First-principles data

HgCdS$_2$ [R3m, rhombohedral] was studied in r2SCAN+D4, where its unit-cell volume (hexagonal axes) equals 304.9 Å³, its number of atoms in the cell equals 12 and its volume per atom equals 25.41 Å³.
Within GGA-PBEsol, Ni$_2$AgLiF$_6$ [Immm, orthorhombic] is found to have a unit cell volume (40 atoms) of 442.0 Å³ and a volume per atom of 11.05 Å³.
Within HSE06, ReWF$_8$ [P4/mmm, tetragonal] is found to have a unit cell volume of 133.6 Å³ and a number of atoms in the cell of 10.
Within r²SCAN, Mo$_3$TiC$_2$N$_2$ [P-3m1, trigonal] is found to have a unit cell volume (8 atoms) of 80.86 Å³ and a volume per atom of 10.11 Å³.
Within r²SCAN, ScNi2Au [P4/mmm] is found to have a unit cell volume of 56.32 Å³, a number of atoms in the cell of 4 and a volume per atom of 14.08 Å³.
Within r²SCAN, V$_4$Zr$_4$SiGe$_3$ [Pm, monoclinic] is found to have a conventional cell volume of 200.7 Å³ and a number of formula units Z of 1.
Within BLYP, HgMgTe$_2$ [Pmn2$_1$, orthorhombic] is found to have a unit-cell volume of 303.5 Å³ and a number of formula units Z of 2.
Within r2SCAN+rVV10, C$_{15}$H$_{10}$Br$_4$N$_2$ [P-1, triclinic] is found to have a cell volume V of 788.0 Å³, a number of atoms in the cell of 62 and a volume per atom of 12.71 Å³.
Fe$_5$ZrO$_3$ [P31m, trigonal] was studied in GGA-PBEsol, where its cell volume V equals 98.42 Å³ and its number of formula units Z equals 1.
AlN [F-43m] was studied in MACE-MPA-0 (machine-learned potential), where its cell volume V (Z = 4) equals 85.68 Å³ and its volume per atom equals 10.71 Å³.
Within r²SCAN, SnCdLa [P6$_3$/mmc, hexagonal] is found to have a unit-cell volume (6 atoms) of 168.1 Å³.
In$_2$Pd$_2$AuNi [P3m1, trigonal] was studied in BLYP, where its unit-cell volume equals 107.8 Å³, its number of atoms in the cell equals 6 and its volume per atom equals 17.97 Å³.
Within PET-OMat-S (machine-learned potential), full-Heusler Fe$_2$MnGe (remark: not the ground state) is found to have a conventional cell volume of 183.3 Å³ and a number of formula units Z of 4.
Within GGA-PBEsol, KHBr$_2$ [I4/mcm, tetragonal] is found to have a volume of the unit cell (16 atoms) of 433.7 Å³.
Within LDA, AlCu$_4$Mg$_3$ [I4/mmm, tetragonal] is found to have a unit cell volume (Z = 2) of 225.3 Å³.
Bi$_2$MnBaO$_8$ [C2/m, monoclinic] was studied in MACE-MPA-0 (machine-learned potential), where its cell volume V (Z = 2) equals 410.1 Å³.
Ta$_4$Ag$_2$O$_{11}$ [Cm, monoclinic] was studied in r²SCAN, where its conventional cell volume equals 442.7 Å³ and its number of atoms in the cell equals 34.
Within PET-OMat-S (machine-learned potential), MgCdSe2 [Fdd2] is found to have a volume of the unit cell of 907.4 Å³ and a number of atoms in the cell of 32.
Within GGA-PBE, VNbC [P3m1, trigonal] is found to have a unit cell volume of 37.78 Å³ and a number of atoms in the cell of 3.
Within r²SCAN, C$_2$ON$_2$ [Pbcn, orthorhombic] is found to have a conventional cell volume of 132.0 Å³, a number of atoms in the cell of 20 and a volume per atom of 6.600 Å³.
Bi$_3$O$_4$Cl [P4/mmm, tetragonal] was studied in MACE-MPA-0 (machine-learned potential), where its volume of the conventional unit cell equals 145.5 Å³ and its number of formula units Z equals 1.
HfZrSnS6 [R3] was studied in SevenNet-l3i5+D3(BJ) (machine-learned potential), where its volume of the unit cell (hexagonal axes, 27 atoms) equals 595.5 Å³.
Within GGA-PBEsol, Cu3Ge [Pm-3m] is found to have a cell volume V (4 atoms) of 48.97 Å³.
SnCd$_4$SiO$_8$ [I-4, tetragonal] was studied in PET-MAD-S 1.6 (machine-learned potential), where its conventional cell volume equals 411.7 Å³ and its number of atoms in the cell equals 28.